La(Cu0.75Rh0.25)2Si2 [I4/mmm], random substitutional alloy
functional: r2SCAN
E_f: -0.72 eV per atom